PBEsol+DMFT run on Co2VSi2 (space group I4/mmm) finished: Sommerfeld coefficient γ = 13.280 mJ/(mol K²)